DFT results

Crystal & Symmetry & Theory & Result \\
\hline
BaZnF$_{4}$ & No. 14 & r²SCAN & net magnetic moment 0.00 μB/formula unit \\
Rb$_{3}$Li$_{2}$HgF$_{8}$ & No. 164 & r²SCAN & total magnetic moment per formula unit 1.00 μB \\